Calculated properties

Formula; Symmetry; Method; Result
ordered Hf₀.₅Ti₀.₅O₂; Pm; MACE-MPA-0 (machine-learned potential); "unit cell volume 63.03 Å³; number of atoms in the cell 6"
SiO2; Pna21; PET-OMat-S (machine-learned potential); "unit cell volume 186.3 Å³; number of atoms in the cell 12"
InAlIr₂O₈; P-1; PET-OMat-S (machine-learned potential); "unit cell volume 133.5 Å³; number of formula units Z 1"
Ag₂EuSrTe₂F₂; P4mm; r²SCAN; unit cell volume (Z = 1) 180.1 Å³
CdYCsTe₃; Cmcm; r2SCAN+rVV10; unit cell volume (Z = 4) 886.8 Å³
BaLaAu2Zn2; P-3m1; r²SCAN; "unit cell volume (6 atoms) 154.1 Å³; volume per atom 25.69 Å³"
HgK₂F₂; I4/mmm; r2SCAN+rVV10; unit cell volume (Z = 2) 225.9 Å³
NiPt₄Fe₄; I4/mmm; PBEsol; "unit cell volume (Z = 2) 236.5 Å³; volume per atom 13.14 Å³"
Zr₈Hf₇BiO₃₂; Cmm2; r²SCAN; unit cell volume (Z = 4) 2189 Å³
Fe2Co2Ni; R3m; PBEsol; "unit cell volume (hexagonal axes, 15 atoms) 160.7 Å³; volume per atom 10.71 Å³"
NbBiCl₈; P2; PBE+D3(BJ); "unit cell volume 287.8 Å³; number of atoms in the cell 10"
ZnHgCd₃Te₅; Cm; PBEsol; unit cell volume (20 atoms) 657.3 Å³
Na11V4O16; Pm; r2SCAN+U; "unit cell volume 475.8 Å³; number of atoms in the cell 31"
NaKRbAs; P6₃mc; r²SCAN; "unit cell volume 273.2 Å³; number of formula units Z 2"
LiCuGe; P-6m2; r²SCAN; unit cell volume (Z = 1) 42.60 Å³
CuCsS; Pnma; r2SCAN+rVV10; "unit cell volume 392.0 Å³; number of formula units Z 4; volume per atom 32.67 Å³"